Calculations on Tl2PuO4 (space group C2/m) with r²SCAN+U yield an unsigned on-site spin magnetic moment (Pu, w/ SOC) of 1.64 μ_B.
With HSE06, we obtain for NaSnGaF6 (space group P3) (remark: doubtful) a CBM effective mass of 0.74 mₑ.
With PET-OMat-S (machine-learned potential), we obtain for TiRhZn (space group C2/c, No. 15) a lowest optical-branch frequency at the BZ center (negative for an imaginary mode) of 106.0 cm^-1.
Calculations on InAl$_{4}$Sb$_{5}$ (space group Imm2, No. 44) with PET-OMAD-S (machine-learned potential) yield an incompressibility of 50 GPa.
Calculations on InAlAs2 (space group R3m) with r²SCAN yield a net magnetization of 0.00 μB per atom.
With r²SCAN, we obtain for NaCuMgF$_{6}$ (space group P312, No. 149) a maximum integrated spin magnetization within an atomic sphere of 1.22 μ_B.
Calculations on Hf2Pt3 (space group I4/mmm) with r²SCAN yield a heat of formation of -1.18 eV atom⁻¹.
Calculations on Li$_{3}$Gd(BO$_{3}$)$_{2}$ (space group P2$_{1}$/c, No. 14) with r²SCAN yield a u$_{rms}$(B) along a at 298 K of 0.074 angstrom, a B rms displacement from equilibrium along b, ⟨u_b²⟩^(1/2), at 298 K of 0.081 angstrom, an rms thermal displacement of B atoms parallel to c at 298 K of 0.076 angstrom, a u$_{rms}$(O) along a at 298 K of 0.084 angstrom, an O rms displacement from equilibrium along b, ⟨u_b²⟩^(1/2), at 298 K of 0.098 angstrom and an rms thermal displacement of O atoms parallel to c at 298 K of 0.085 angstrom.
Calculations on KAu3Si2 (space group C2/m) with r²SCAN yield a reflectance trough wavelength of 440 nm and a R at the reflectance dip of 41 %.
Calculations on the interface between ScRh and SiGe(100) with r²SCAN yield a specific interfacial energy of 0.47 J m⁻².
With HSE06, we obtain for a Li$_{2}$SrAsH(100) slab (space group Cmcm, No. 63) (slab thickness = 6.3 Å) a surface EA of 2.24 eV.
Calculations on Fr$_{3}$IF$_{2}$ (space group Immm, No. 71) with r²SCAN+rVV10 yield an n-type DOS effective mass of 0.33 mₑ, an electron effective density of states (Nc) at room temperature of 4.8e+18 cm⁻³, an energy of the next conduction band above the lowest one of 1.14 eV, a hole effective mass m$_{h}$* of 2.6 mₑ, a valence-band density-of-states effective mass of 4.8 mₑ and an effective DOS N$_{v}$ (T = 300 K) of 2.6e+20 cm⁻³.
With Boltzmann equation in the hybrid HSE06, we obtain for MgHg$_{4}$Te$_{5}$ (space group I$\bar{4}$m2, No. 119) a mean phonon Γ/ω (HSE06, 300 K) of 4.8 %.
With r²SCAN, we obtain for Ba$_{2}$Ag$_{3}$InGa$_{4}$ (space group P$\bar{4}$m2, No. 115) an unscreened Drude plasma energy of 4.32 eV, a minimum unscreened plasma energy over polarizations of 3.14 eV, a lowest-energy plasmon of 10.84 eV, a −ε′/ε″ (633 nm) of 0.59, an α$_{s}$ (opaque sample) of 36 % and a daylight transmittance of a 10 nm film of 34 %.
Calculations on ZrCu$_{2}$Zn$_{3}$ (space group P6/mmm, No. 191) with r²SCAN yield a bare plasma frequency ω$_{pl}$ of 4.54 eV, a r.m.s. Fermi speed of 6.18 ×10⁵ m/s, a bulk resistivity × electron mean free path of 15.4 ×10⁻¹⁶ Ω m², a minimum plasma frequency of 3.98 eV, a maximum plasma frequency of 5.48 eV and a figure of merit ρλ along the optimal transport axis of 11.1 ×10⁻¹⁶ Ω m².
Calculations on CsCl-type MgRh with r²SCAN yield an incompressibility of 129 GPa.
Calculations on MgHfPd$_{2}$ (space group P4/mmm, No. 123) with MACE-MPA-0 (machine-learned potential) yield a polycrystalline shear modulus in the Voigt-Reuss-Hill approximation of 31.93 GPa, a Hill-averaged Young's modulus of 84.26 GPa, an elastic stiffness coefficient c$_{11}$ of 107.6 GPa, an elastic stiffness coefficient c$_{12}$ of 70.77 GPa, an elastic stiffness coefficient c$_{13}$ of 65.62 GPa and an elastic stiffness coefficient c$_{33}$ of 87.51 GPa.
With r²SCAN, we obtain for Y$_{2}$Ag$_{2}$Al$_{3}$ (space group Cmcm, No. 63) an average QTAIM charge of Y of 1.61 e, an average QTAIM charge of Ag of -1.32 e and an average QTAIM charge of Al of -0.19 e.
With HSE06, we obtain for Ho5V2O12 (space group P-1) (remark: 4f levels left out) a calculated minimum direct band gap of 1.80 eV.
Calculations on $\mathrm{Ge_{Cd}}$ in BeCdGe$_{2}$P$_{4}$ (space group I$\bar{4}$, No. 82) (at the allowed chemical potentials that minimize its formation energy) with r²SCAN with HSE06 band edges (remark: further charges may be stable) yield a formation energy ΔE$_{f}$ with the Fermi level at the center of the bandgap of 0.58 eV.
Calculations on BaAg$_{2}$SiSe$_{2}$S$_{2}$ (space group C2, No. 5) with r²SCAN+rVV10 yield an energy offset between the first and second valence bands of 1.49 eV.
With r²SCAN, we obtain for Mg$_{2}$Hf$_{3}$Zn$_{2}$ (space group Cmmm, No. 65) a density of states at the Fermi energy of 0.62 per eV per atom.
With r²SCAN, we obtain for V5Zn (space group Cmmm) an Im ε$_{inter}$ at ħω = 3 eV of 20 and an Im ε$_{inter}$ at ħω = 5 eV of 8.1.
Calculations on KAgBeCl$_{4}$ (space group P2$_{1}$/m, No. 11) with r²SCAN+rVV10 shifted to the HSE06 gap yield a direct absorption edge (α = 1 μm⁻¹) of 5.82 eV, a calculated absorption onset relative to the band gap of 0.70 eV, a direct absorption edge (α = 10 μm⁻¹) of 6.85 eV, a direct-transition absorption coefficient α(589 nm) of 0.00 per μm and a maximum theoretical PV efficiency for a 0.5-micrometer-thick absorber (direct absorption only) of 0.0 %.